DFT results

r2SCAN+rVV10 predicts that CuIn (space group P6₃/mmc, #194) has a cell volume V of 73.28 Å³ and a number of formula units Z of 2.
GGA-PBEsol predicts that Al₃In₂Sb₇Sc₂ (space group Cm, #8) has a conventional cell volume (Z = 2) of 699.3 Å³.
GGA-PBEsol gives cubic double perovskite strontium chromium rhenium oxide (remark: doubtful) a conventional cell volume of 468.4 Å³ and a number of atoms in the cell of 40.
r²SCAN predicts that FeOSc₃ (space group Pm-3m, #221) has a unit cell volume (Z = 1) of 82.42 Å³.
r²SCAN gives CdO₈SnZn₅ (space group Immm, #71) a conventional cell volume of 337.9 Å³ and a number of formula units Z of 2.
GGA-PBEsol predicts that CuPd (space group R-3m, #166) has a unit cell volume (hexagonal axes, Z = 3) of 78.00 Å³.
r²SCAN predicts that Na5Ga3F14 (space group P21/c) has a cell volume (Z = 2) of 536.8 Å³.
r²SCAN predicts that B₉CrTi₅ (space group Cmcm, #63) has a unit cell volume (Z = 4) of 538.8 Å³.
GGA-PBEsol gives CdRh₂Sn₃ (space group Fmmm, #69) a unit cell volume of 501.2 Å³ and a number of atoms in the cell of 24.
r²SCAN gives Pd (space group Im-3m) a volume of the unit cell of 30.16 Å³ and a number of atoms in the cell of 2.
r²SCAN gives Cu₃Ga₈Pt₂ (space group Cmmm, #65) a cell volume V of 412.9 Å³ and a number of atoms in the cell of 26.
SCAN+rVV10 predicts that beta-lead dioxide has a unit-cell volume (Z = 2) of 84.08 Å³.
Stillinger-Weber (force field) gives wurtzite ZnSe (space group P63mc) a volume of the conventional unit cell (Z = 2) of 91.09 Å³ and a volume per atom of 22.77 Å³.
r²SCAN predicts that Hg₄S₂Se₃Zn (space group I-4m2, #119) has a cell volume V of 533.4 Å³ and a number of atoms in the cell of 20.
r²SCAN predicts that Ti5Al2C4 (space group R-3m) has a unit cell volume (hexagonal axes, 33 atoms) of 411.2 Å³ and a volume per atom of 12.46 Å³.
r2SCAN+rVV10 gives AlBrHgTe (space group P3m1, #156) a unit cell volume of 134.2 Å³, a number of formula units Z of 1 and a volume per atom of 33.54 Å³.
GFN1-xTB (tight binding) predicts that NbW₆ (space group C2/m, #12) has a volume of the unit cell of 234.8 Å³ and a number of atoms in the cell of 14.
r2SCANh gives 1T-vanadium(II) chloride a unit cell volume (Z = 1) of 68.07 Å³.
r²SCAN predicts that NiAs-type manganese arsenide has a unit cell volume (4 atoms) of 69.44 Å³.
GGA-PBE gives silica (space group I4₁/amd, #141) a volume of the conventional unit cell (12 atoms) of 106.0 Å³.
SevenNet-0 (machine-learned potential) gives AlAs₂In₂P (space group I-4m2, #119) a unit cell volume (Z = 2) of 315.1 Å³.
r2SCAN+rVV10 predicts that lithium metavanadate (space group R3c, #161) has a unit cell volume (hexagonal axes, 30 atoms) of 279.3 Å³ and a volume per atom of 9.310 Å³.
GGA-PBEsol predicts that Al₄As₃GaSb₂ (space group I-4m2, #119) has a volume of the conventional unit cell (20 atoms) of 504.8 Å³.
GGA-PBEsol gives In₂SeTe (space group Ima2, #46) a unit cell volume of 457.3 Å³ and a number of formula units Z of 4.